## AgRuTaO₆ [#149]
r²SCAN results
local magnetic moment on Ag: -0.21 μB
local magnetic moment on Ru: 1.30 μB
local magnetic moment on O: 0.07 μB

## Mn₂FeGa [#44], (100) slab
r²SCAN results
surface energy σ: 1.72 J m-2

## BeCdZnTe₃ [#156], (11-20) slab, 6.4 Å thick film
PET-MAD-S 1.6 (machine-learned potential) results
surface energy σ: 0.30 J m-2

## Rh₂PtAl [#119], neutral Al on the Pt site, relative to the pure elements, supercell of 32 atoms
rev-vdW-DF2 results
remark: doubtful: it includes the strain energy of another functional's geometry
E_form: -0.87 eV